| formula | symmetry | theory | result |
|---|---|---|---|
| Ti2AuCuSi4 | P-4m2 | DFT (PBEsol) | volume of the conventional unit cell 113.4 Å³; number of formula units Z 1 |
| Zr4Nb4Al3Ga | Amm2 | DFT (r2SCAN) | volume of the conventional unit cell 463.4 Å³; number of atoms in the cell 24; volume per atom 19.31 Å³ |